Computed values

r2SCAN run on orthorhombic LiBaGdO3 (space group Cmcm, #63) finished: hole mass (along a) = 2.3 m_e, hole mass (along b) = 2.8 m_e, hole mass (along c) = 7.6 m_e
BEEF-vdW run on monoclinic K2Ti2O5 (space group C2/m, #12), O-site N (next to 1 Ti), 1/20 substitution finished: net spin moment of the cell = 1.001 μB, largest spin moment on one atom = 0.547 μB
r2SCAN run on rhombohedral BiGaO3(11-20) surface (space group R3c, #161) finished: surface energy = 1.07 J/m2
r²SCAN+rVV10 run on tetragonal AgHg2AlTe4 (space group I-42m, #121) finished: bulk over shear modulus = 3.11, longitudinal sound speed = 3.14 km/s, transverse sound speed = 1.49 km/s, mean sound speed = 1.68 km/s, Debye temperature = 156 K, minimum lattice thermal conductivity = 0.33 W/(m K)
r²SCAN+rVV10 run on tetragonal LaCuSbO(101) surface (space group P4/nmm, #129) finished: work function = 3.56 eV
r2SCAN run on tetragonal Na2AgNbSe4 (space group I-42m, #121) finished: mean Bader basin volume (Na) = 10.5 Å³, mean Bader basin volume (Ag) = 21.5 Å³, mean Bader basin volume (Nb) = 15.0 Å³, mean Bader basin volume (Se) = 34.5 Å³
r2SCAN run on cubic CaLa12Co6 (space group Im-3, #204) finished: Curie Weiss temperature = 153 K
r2SCAN run on tetragonal V3FeRu2 (space group P4/mmm, #123) finished: absorption of a small sphere in water (400 to 700 nm) = 7.2 μm²/μm³, absorption of a small sphere in water (700 to 1350 nm) = 4.1 μm²/μm³
r2SCAN run on orthorhombic NaCdVO4 (space group Cmcm, #63) (remark: without LO-TO splitting) finished: top optical phonon = 900 cm-1
r2SCAN run on VWP2 (space group P-3m1) finished: resistivity times mean free path along worst axis = 16.8 ×10⁻¹⁶ Ω m²
r2SCAN run on tetragonal Pt12ZnGa3 (space group P4/mmm, #123) finished: states at Fermi level with spin-orbit coupling = 0.74 per eV per atom
PET-OMat-S (machine-learned potential) run on Zr6HgZn (space group Pm-3) finished: longitudinal speed of sound in a polycrystal = 4.670 km/s, transverse speed of sound in a polycrystal = 2.643 km/s, elastic Debye temperature = 315.0 K